DFT results

Compound, Symmetry, Functional, Electron density of states mass [m_e], Effective density of conduction states at 300 K [per cm³], Distance to the next conduction band [eV], Hole mass [m_e], Hole density of states mass [m_e], Effective density of valence states at 300 K [per cm³]
C2H4AgN5O5, Cc, r2SCAN+rVV10, 17, 1.7e+21, 0.00, 30, 19, 2.1e+21